DFT results

| Formula | Symmetry | Functional | Remark | Result | lab value |
|---|---|---|---|---|---|
| Cr2SiB2 | P-4m2 | r2SCAN meta-GGA | - | crystal density 5.34 g/cm³; E$_{coh}$ 5.10 eV per atom; total DOS at the Fermi energy 0.496 per eV per atom | - |
| F$_6$OW | Cm | r2SCAN+U+rVV10 | - | crystal density 4.57 g/cm³; E$_{hull}$ (compound itself excluded from the hull) 317 meV/atom | - |
| amorphous Ge$_{35}$S$_{65}$ (at.%) | - | a learned potential | - | density (d) 2.664 g/cm³; number density n 34.68 atoms/nm³; mean coordination number (MCN) 2.686 | - |
| BiCuS$_2$ (bismuth copper sulfide) | Pnma | r2SCAN+rVV10 | - | crystal density 6.47 g/cm³; E$_{hull}$ (compound itself excluded from the hull) -4 meV/atom; E$_{coh}$ 3.56 eV per atom | density 6.38 g/cm³ (emplectite, 298 K) |
| amorphous Ga$_7$As$_{50}$S$_{43}$ (at.%) | - | a learned potential | - | density (d) 3.560 g/cm³; number density n 38.202 atoms/nm³; mean coordination number (MCN) 2.662 | - |
| cubic perovskite MgO$_3$Sn | - | r2SCAN meta-GGA | - | crystal density 5.03 g/cm³; E$_{hull}$ (compound itself excluded from the hull) 670 meV/atom; E$_{coh}$ 4.32 eV per atom | - |
| non-crystalline Si32.4Mg5.3O46.7N15.6 | - | r2SCAN+rVV10 | a learned potential made the glass | mass per unit volume 2.656 g/cm³; elastic modulus (E) 116 GPa; average number of nearest neighbors per cation 4.07; average distance between bonded atoms 1.726 Å; energy of formation ΔE$_f$ -2.42 eV per atom | - |
| SrV$_2$F$_{12}$ (strontium vanadium fluoride) | P$\bar{4}$m2 | r2SCAN+rVV10 | - | crystal density 3.16 g/cm³ | - |
| Cu-Ag-In compound Cu$_2$AgIn$_3$ | R$\bar{3}$m | r2SCAN meta-GGA | - | crystal density 8.55 g/cm³; E$_{hull}$ (compound itself excluded from the hull) 180 meV/atom; E$_{coh}$ 2.86 eV per atom; total DOS at the Fermi energy 0.33 per eV per atom | - |
| La$_4$Sb$_2$Te | I$\bar{4}$2d | r2SCAN+rVV10 | - | crystal density 6.86 g/cm³; E$_{hull}$ (compound itself excluded from the hull) 36 meV/atom; E$_{coh}$ 4.99 eV per atom; total DOS at the Fermi energy 0.97 per eV per atom | - |
| Sr2CrO3H | Immm | r2SCAN meta-GGA | not the ground state | crystal density 5.130 g/cm³; average nearest-neighbour interatomic distance 2.074 Å; cell length a 3.583 Å; b lattice parameter 3.911 Å; cell length c 12.77 Å; average Cr-site bond length (6 nearest neighbors) 1.915 Å | - |
| Sm$_2$PdAs$_2$ (samarium palladium arsenide) | P6$_3$/mmc | r2SCAN meta-GGA | - | crystal density 7.99 g/cm³; E$_{hull}$ (compound itself excluded from the hull) 5 meV/atom; total DOS at the Fermi energy 0.24 per eV per atom | - |